First-principles data

r²SCAN run on TiSe [Pnma] finished: E_form = -1.27 eV per atom [observed: TiSe (phase not stated): formation enthalpy = -222 kJ/mol (298.15 K, provisional value, uncertainty 42 kJ/mol, phase homogeneity range uncertain, calorimetry)]
r2SCAN+U run on CaCo2(PO4)2 [C2/c] finished: V_zz at the Ca nucleus = 1.47 ×10²¹ V/m², η of the EFG at Ca = 0.99, modulus of the calcium nuclear quadrupole coupling e²Qq/h = 1.46 MHz, position of the highest-frequency peak in the calcium NQR spectrum = 0.279 MHz
DFT-LDA run on (10-10) Sc8Te surface [P-62m], 21.7 Å film (remark: doubtful: it includes the strain energy of another functional's geometry) finished: surface energy σ = 1.57 J m⁻²
r²SCAN run on Pb3SiSe [Imma] finished: calculated energy gap = 0.00 eV
r²SCAN run on SrRu4Sn6 [I-42m] finished: unscreened Drude plasma frequency ħω_p = 1.17 eV, lowest unscreened intraband plasma energy over electric-field directions = 1.03 eV, position of the lowest plasmon resonance = 14.40 eV, solar energy absorption of an opaque layer = 54 %, T_vis of a 10 nm film = 25 %, width of the hyperbolic region = 0.00 eV
r2SCAN+U run on Mn2Si2O7 [C2/m] finished: V_zz at the Mn nucleus = 1.60 ×10²¹ V/m², η of the EFG at Mn = 0.20, modulus of the manganese nuclear quadrupole coupling e²Qq/h = 12.8 MHz, position of the highest-frequency peak in the manganese NQR spectrum = 3.80 MHz, V_zz at the Si nucleus = 2.12 ×10²¹ V/m², η of the EFG at Si = 0.16
GGA-PBEsol run on B-type Sc2O3 [C2/m], at 6 GPa finished: calculated minimum direct band gap = 3.849 eV [observed: Sc2O3 (Ia-3) at ambient pressure: band gap = 5.7 eV]
r2SCAN+U run on Zn2Mo3O8 [P6_3mc] finished: stiffness coefficient c11 = 361 GPa, stiffness coefficient c12 = 147 GPa, stiffness coefficient c13 = 121 GPa, stiffness coefficient c33 = 253 GPa, stiffness coefficient c44 = 49.3 GPa
r2SCAN+rVV10 run on NaInTe2 [I-42d] finished: total magnetic moment per atom = 0.00 μB per atom
r2SCAN's bands fitted to HSE06's (with spin-orbit coupling) run on In4Te2S [Pnnm], temperature: 300, bands: hse06, carriers: electrons, doping: 19 finished: SOC-included HSE06 gap of the input bands = 0.43 eV
HSE run on Ba3MgSb2O9 [P6_3/mmc] finished: calculated smallest valence-to-conduction band separation at the same k-point = 4.91 eV
r2SCAN shifted to the HSE06 gap run on CsMgRhF6 [Imma] finished: direct optical absorption onset E_onset at 1 μm⁻¹ = 3.86 eV, calculated blueshift of the absorption onset from the bandgap = 0.20 eV, direct optical absorption onset E_onset at 10 μm⁻¹ = 4.24 eV, α_direct at λ = 589 nm = 0.00 per μm, photovoltaic efficiency limit of a 0.5 μm film from direct optical transitions = 0.2 %
r²SCAN run on BaAl2TiO6 [C2/c] finished: compression modulus = 117 GPa
r2SCAN+rVV10 run on C7H10F6O3 [P21] finished: number of 2p electrons per fluorine atom in filled states = 5.3, centroid of the occupied F 2p PDOS (E_VBM = 0) = -5.05 eV
r2SCAN+rVV10 run on MgGa2SnAs4 [I-42m], at 600 K finished: percentage ratio of third-order to harmonic forces under classical thermal sampling = 25, percent of heat-carrying phonon scattering due to four-phonon processes = 18, coherence contribution to lattice thermal conductivity in percent = 2
r²SCAN run on Rh2ZnAl [Fm-3m] finished: N(E_F) = 0.26 per eV per atom
r2SCAN+D3(BJ) run on Cd4MgHgSe5Te [Cm] finished: E_form = -0.72 eV per atom
r2SCAN with spin–orbit coupling run on CuHgInTe3 [Cm] (remark: The undoped crystal's own electrons and holes change the coefficient by 10 μV/K or more up to 10¹⁹ per cm³ at 300 K, up to 10¹⁹ at 600 K and up to 10²⁰ at 900 K, and the second set's often at heavier doping and lower temperature too. Those values, of which some even have their sign reversed, hang on the gap, and on giving electrons and holes the same relaxation time. r2SCAN usually makes a gap too narrow. HSE06 gives these bands a gap of 0.34 eV) finished: intrinsic thermopower along the third most conductive direction at 300 K = -102 uV/K, intrinsic thermopower along the third most conductive direction at 600 K = -96 uV/K, intrinsic thermopower along the third most conductive direction at 900 K = -100 uV/K
HSE run on Si36.36O45.45N18.18 glass, Sn_Si, mean over sites (remark: this method missed its lab check in oxides; a learned potential made the glass; HSE06 spreads holes too much in silica; only 1 of 6 sites gave a value) finished: vertical level position in the gap measured from E_V, charge change +1 to 0 = 1.00 eV, E_c − E_vert(+1→0) = 4.61 eV
r2SCAN+D4 run on Bi3SCl7 [P3m1] finished: elastic shear modulus = 7 GPa, elastic modulus (E) = 19 GPa
r²SCAN run on LaTaNbGe2 [I-4m2] finished: L* = 77, colour parameter a* = 0.00, CIE 1976 b* coordinate = 4, CIE 1976 a,b chroma = 4
HSE run on c-Si, Zn_Si-Ge_Si complex finished: (+/0) charge transition level above the VBM = 0.02 eV, donor ionization energy (+/0) = 1.12 eV, acceptor ionization energy (0/-) = 0.32 eV, (0/-) charge transition level below the CBM = 0.83 eV, (-/2-) charge transition level above the VBM = 0.67 eV, (-/2-) charge transition level below the CBM = 0.48 eV
r²SCAN run on ScZrCoSi2 [C2/m] finished: elastic shear modulus = 97.8 GPa, elastic modulus (E) = 239 GPa, Poisson's ratio σ = 0.22, density = 5.25 g/cm³, incompressibility K = 142 GPa, universal anisotropy index A^U = 0.07
PBEsol+D3(BJ) run on LiCdInSe3 [Cm], +3% biaxial strain in the (010) plane (remark: doubtful) finished: directional harmonic mean hole mass ⟨1/m_h*⟩⁻¹ = 0.407 m_0